First-principles data

HSE06 + SOC predicts that free holes in Ca5Ga6O14 (calcium gallium oxide) (Cmc21) has a 300 K Seebeck coefficient when doped to 1e+18 carriers per cubic centimeter of 713 μV/K, a 300 K Seebeck coefficient when doped to 1e+19 carriers per cubic centimeter of 515 μV/K, a 300 K Seebeck coefficient when doped to 1e+20 carriers per cubic centimeter of 318 μV/K and a 300 K Seebeck coefficient when doped to 1e+21 carriers per cubic centimeter of 127 μV/K.